Calculated properties

We ran DFT-r2SCAN on substitutional I on the O site in O0.625Al0.25Hf0.125 glass (⟨E_f⟩ over sites, EF − E_VBM = 0 eV, reservoirs: I2 solid and O2 molecules) (remark: the same calculation in HSE06 failed its lab check; a learned potential made the glass) and found that its formation energy (charge +1) is 4.18 eV, its formation energy (charge 0) is 8.19 eV and its formation energy (charge -1) is 12.26 eV.

We ran DFT-r2SCAN on C on N's site in amorphous Si3N4 (mean over sites, Fermi level at the valence band's top, against graphite and N2 molecules) (remark: the same calculation in HSE06 failed its lab check in oxides; a learned potential made the glass; a lower structure may be missing) and found that its formation energy (charge +2) is 3.29 eV, its formation energy (charge +1) is 2.84 eV, its formation energy (charge 0) is 3.65 eV and its formation energy (charge -1) is 4.78 eV.

We ran DFT-r2SCAN on substitutional Hf on the Te site in O0.6667Te0.3333 glass (mean over sites, Fermi level at the valence band's top, against hcp Hf and trigonal Te) (remark: the same calculation in HSE06 failed its lab check; a learned potential made the glass) and found that its formation energy (charge +1) is -7.54 eV, its formation energy (charge 0) is -7.23 eV and its formation energy (charge -1) is -5.00 eV.

When substitutional F on the O site in O0.625Al0.25Si0.125 glass (site-averaged, EF − E_VBM = 0, reservoirs: F2 molecules and O2 molecules) is calculated with DFT-HSE06 (remark: this method failed its lab check; a learned potential made the glass; HSE06 spreads holes too much in silica; the carrier often lies away from the defect), the formation energy (charge 0) is 2.44 eV.